First-principles data

Compound  Symmetry  expt.  Method  Result
Ca3Sn4  Immm  -  DFT-r2SCAN  E_above_hull 98 meV atom⁻¹; crystal binding energy relative to isolated atoms 3.32 eV atom⁻¹; density of states at the Fermi energy 0.38 per eV per atom; bare electronic specific heat coefficient γ 6.37 mJ/(mol K²); ρ_calc 4.61 g/cc; spin-orbit-corrected formation energy per atom -0.567 eV atom⁻¹
Mn2NiP (manganese nickel phosphide)  I-4, #82  -  DFT-r2SCAN  E_above_hull 59 meV atom⁻¹; crystal binding energy relative to isolated atoms 4.09 eV atom⁻¹; density of states at the Fermi energy 0.39 per eV per atom; bare electronic specific heat coefficient γ 3.68 mJ/(mol K²); ρ_calc 6.51 g/cc
Ti-Ag-In compound Ti3Ag2In3  Immm, #71  -  DFT-r2SCAN  E_above_hull 46 meV atom⁻¹; crystal binding energy relative to isolated atoms 3.52 eV atom⁻¹; density of states at the Fermi energy 0.44 per eV per atom; bare electronic specific heat coefficient γ 8.32 mJ/(mol K²); ρ_calc 7.84 g/cc
Ca3Ir2C (calcium iridium carbide)  C2/c, #15  -  DFT-r2SCAN  E_above_hull 0.0 meV atom⁻¹; crystal binding energy relative to isolated atoms 5.10 eV atom⁻¹; density of states at the Fermi energy 0.53 per eV per atom; bare electronic specific heat coefficient γ 7.56 mJ/(mol K²); ρ_calc 6.70 g/cc; spin-orbit-corrected formation energy per atom -0.407 eV atom⁻¹
ZrFePd6  P4/mmm  -  DFT-r2SCAN  E_above_hull 0.0 meV atom⁻¹; crystal binding energy relative to isolated atoms 4.87 eV atom⁻¹; density of states at the Fermi energy 0.30 per eV per atom; bare electronic specific heat coefficient γ 5.60 mJ/(mol K²); ρ_calc 10.71 g/cc
CaFeRuB2 (calcium iron ruthenium boride)  I-4m2, #119  -  DFT-r2SCAN  E_above_hull 58 meV atom⁻¹; crystal binding energy relative to isolated atoms 5.39 eV atom⁻¹; density of states at the Fermi energy 0.21 per eV per atom; bare electronic specific heat coefficient γ 2.45 mJ/(mol K²); ρ_calc 5.05 g/cc
Pd4Cu3Te (palladium copper telluride)  Fmmm, #69  -  DFT-r2SCAN  E_above_hull 62 meV atom⁻¹; crystal binding energy relative to isolated atoms 3.94 eV atom⁻¹; density of states at the Fermi energy 0.41 per eV per atom; bare electronic specific heat coefficient γ 7.76 mJ/(mol K²); ρ_calc 10.61 g/cc; spin-orbit-corrected formation energy per atom -0.139 eV atom⁻¹
Ag8Zn2Sn  P2/m  -  DFT-r2SCAN  E_above_hull 76 meV atom⁻¹; crystal binding energy relative to isolated atoms 2.60 eV atom⁻¹; density of states at the Fermi energy 0.27 per eV per atom; bare electronic specific heat coefficient γ 7.0 mJ/(mol K²); ρ_calc 9.30 g/cc; spin-orbit-corrected formation energy per atom 0.056 eV atom⁻¹
Ca-Pd-Ga compound Ca2PdGa6  P-3m1, #164  -  DFT-r2SCAN  E_above_hull 66 meV atom⁻¹; crystal binding energy relative to isolated atoms 3.33 eV atom⁻¹; density of states at the Fermi energy 0.40 per eV per atom; bare electronic specific heat coefficient γ 8.55 mJ/(mol K²); ρ_calc 5.87 g/cc
Sc6CoAs2 (scandium cobalt arsenide)  P-62m, #189  -  DFT-r2SCAN  E_above_hull 3 meV atom⁻¹; crystal binding energy relative to isolated atoms 4.65 eV atom⁻¹; density of states at the Fermi energy 0.54 per eV per atom; bare electronic specific heat coefficient γ 11.52 mJ/(mol K²); ρ_calc 4.48 g/cc
U-Hg compound UHg2  P6/mmm, #191  density 15.29 g/cm³ (hexagonal), formation enthalpy -3.9 kcal/mol  DFT-r2SCAN  E_above_hull 0.0 meV atom⁻¹; crystal binding energy relative to isolated atoms 2.25 eV atom⁻¹; density of states at the Fermi energy 0.47 per eV per atom; bare electronic specific heat coefficient γ 3.30 mJ/(mol K²); ρ_calc 14.84 g/cc; spin-orbit-corrected formation energy per atom -0.158 eV atom⁻¹
Ti-Rh-Sn compound Ti2Rh3Sn2  R3m, #160  -  DFT-r2SCAN  E_above_hull 0.0 meV atom⁻¹; crystal binding energy relative to isolated atoms 5.36 eV atom⁻¹; density of states at the Fermi energy 0.76 per eV per atom; bare electronic specific heat coefficient γ 12.60 mJ/(mol K²); ρ_calc 8.92 g/cc; spin-orbit-corrected formation energy per atom -0.751 eV atom⁻¹